PbInVCl6 (P312) / r2SCAN+U+rVV10 / size of the spin moment per vanadium atom with spin-orbit interaction included 1.77 μ_B / net spin magnetisation including spin-orbit coupling 2.00 μB per formula unit
Al2SeS2 (I41md), (100) surface, ending in Al over half a plane of S and Al2Se2S2, from the bulk band edges / r2SCAN+rVV10 / VBM depth below vacuum 6.23 eV
trigonal ordered Ga0.5Al0.5Te0.5S0.5 (P3m1, #156) / r2SCAN and r2SCAN+rVV10 (remark: signs depend on the cell's orientation) / ionic part of the EO coefficient r22 -0.10 pm/V / ionic part of the EO coefficient r51 0.25 pm/V / ionic part of the EO coefficient r33 -0.17 pm/V / ionic part of the EO coefficient r13 -0.24 pm/V
tetragonal TiPd12Sb3 (P4/mmm, #123) / r2SCAN / DOS at the Fermi level (SOC included) 0.64 per eV per atom
AgAlSnSe4 (I-4), As substituting for Se, 1 in 20 / DD-RSH-CAM / calculated largest energy gap near the Fermi level 1.627 eV / calculated energy of the lowest unoccupied state relative to the highest occupied state 1.627 eV / net magnetic moment of the simulation cell (spin only) 1 μ_B / maximum atom-resolved spin moment 0.420 μ_B [measured: undoped AgAlSnSe4 (tetragonal): band gap 1.85 eV]
tetragonal Cs5Au2Po (I4/mcm, #140) / r2SCAN / DOS at the Fermi level (SOC included) 0.63 per eV per atom
tetragonal HfRh2Cu (P4/mmm, #123) / optPBE-vdW / heat of formation -0.68 eV/atom
Ba6SrZr(BO3)6 (R-3) / r2SCAN / elastic tensor component C15 5.4 GPa